Simulation summary

Task: estimate the DFT-HSE06 result for monoclinic barium strontium chromium oxide (BaSrCrO₄) [P2₁/m].
Answer: conventional cell volume 239.4 Å³, number of atoms in the cell 14 and volume per atom 17.10 Å³

Q: What does DFT-r2SCAN give for LaEuCoH6 [F-43m]?
A: The conventional cell volume (Z = 4) is 387.7 Å³.

Q: What does PET-MAD-S 1.6+D3(BJ) (machine-learned potential) give for rhombohedral SrZnNBr [R3̄m]?
A: The conventional cell volume (hexagonal axes, Z = 6) is 444.9 Å³.

Q: What does GFN1-xTB (tight binding) give for rock-salt vanadium mononitride [Fm3̄m]?
A: The conventional cell volume is 66.66 Å³ and the number of atoms in the cell is 8.

Task: estimate the r2SCAN+rVV10 result for rhombohedral lanthanum scandium niobium sulfide (LaSc₂NbS₆) [R3].
Answer: conventional cell volume (hexagonal axes, 240 atoms) 5182 Å³ and volume per atom 21.59 Å³

Q: What does r2SCAN+rVV10 give for monoclinic potassium scandium uranium telluride (K₂Sc₂UTe₆) [C2/m]?
A: The conventional cell volume (22 atoms) is 782.5 Å³ and the volume per atom is 35.57 Å³.

Q: What does DFT-r2SCAN give for tetragonal Ti₄ZnAl₁₁ intermetallic [P4/mmm]?
A: The conventional cell volume is 245.9 Å³, the number of atoms in the cell is 16 and the volume per atom is 15.37 Å³.

Q: What does PET-OMAD-S (machine-learned potential) give for tetragonal Bi₂Pd?
A: The conventional cell volume (Z = 2) is 144.3 Å³.

Task: estimate the DFT (LDA) result for fcc molybdenum.
Answer: conventional cell volume (4 atoms) 61.26 Å³

Q: What does DFT-PBE give for cubic PtAg₄ intermetallic [Im3̄m]?
A: The conventional cell volume (Z = 2) is 230.5 Å³.

Task: estimate the DFT-PBEsol result for hexagonal Ru₅Ir intermetallic [P6̄m2].
Answer: conventional cell volume (Z = 1) 80.52 Å³ and volume per atom 13.42 Å³

Q: What does r2SCAN+U give for tetragonal niobium tungsten oxide (NbWO₅) [P4/n]?
A: The conventional cell volume (Z = 2) is 192.6 Å³.